At the r²SCAN+rVV10 with HSE06 band edges level, a film of L12 ScRh3 (100) on cubic BaO (100), fit 2 (remark: this method failed a lab check: a barrier's change between two metals on one substrate) shows an electron injection barrier of 1.50 eV and a hole injection barrier of 1.73 eV.
At the r²SCAN level, LaPt3Sn intermetallic in P4mm shows a R(450 nm) of 49 %, a R(550 nm) of 54 %, a R(633 nm) of 59 % and a R(650 nm) of 58 %.